crystal; symmetry; method; result; expt.
alpha-NbO₂; I4₁/a, #88; HSE06; "theoretical least direct gap 1.64 eV; theoretical band gap with spin-orbit coupling 1.49 eV"; band gap 0.88 eV
orthorhombic MgB₄; Pnma, #62; HSE06; "theoretical least direct gap 1.10 eV; theoretical band gap with spin-orbit coupling 0.66 eV"; -
monoclinic PbAg₂O₂; C2/c, #15; HSE06; theoretical least direct gap 2.65 eV; -
triclinic C₁₄H₂₀MnN₂O₁₄; P1̄, #2; HSE06; theoretical least direct gap 2.52 eV; -